DFT results

At the r²SCAN+D3(BJ) level, C<sub>5</sub>As<sub>4</sub> (R3c, rhombohedral) shows a cell volume V (hexagonal axes, Z = 6) of 1224 Å³.
According to PET-OMat-S (machine-learned potential), Mo<sub>2</sub>WPt<sub>6</sub>Cu<sub>3</sub> (Cmmm, orthorhombic) has a volume of the conventional unit cell of 351.0 Å³ and a number of formula units Z of 2.
According to HSEsol, K<sub>2</sub>Na<sub>2</sub>BeP<sub>2</sub> (R-3m, rhombohedral) has a volume of the unit cell (hexagonal axes, 21 atoms) of 575.0 Å³.
According to PBE, cubic GeTe has a volume of the unit cell of 223.2 Å³ and a number of formula units Z of 4.
At the OFR2 level, Hf<sub>2</sub>GaN (R3m, rhombohedral) shows a cell volume V (hexagonal axes, 12 atoms) of 181.8 Å³.
According to r²SCANh, cubic double perovskite Ba<sub>2</sub>ZnWO<sub>6</sub> has a unit cell volume (40 atoms) of 533.2 Å³.
According to r2SCAN, Al8As7Sb (Pm) has a cell volume of 378.2 Å³ and a number of formula units Z of 1.
According to PBEsol, HfSn2SiO8 (Immm) has a unit cell volume (24 atoms) of 267.9 Å³ and a volume per atom of 11.16 Å³.
At the MACE-MPA-0 (machine-learned potential) level, MnB<sub>2</sub> (P6/mmm, hexagonal) (remark: not the ground state) shows a cell volume of 21.43 Å³, a number of formula units Z of 1 and a volume per atom of 7.145 Å³.
According to r2SCAN, La<sub>7</sub>Sn<sub>3</sub> (C2/m, monoclinic) has a unit cell volume of 648.0 Å³, a number of atoms in the cell of 20 and a volume per atom of 32.40 Å³.
At the PET-MAD-S 1.6 (machine-learned potential) level, Nb<sub>2</sub>InC (R3m, rhombohedral) shows a cell volume V (hexagonal axes, 12 atoms) of 189.7 Å³.
According to mBEEF, YCoSi (P4/nmm, tetragonal) has a unit cell volume of 104.4 Å³ and a number of atoms in the cell of 6.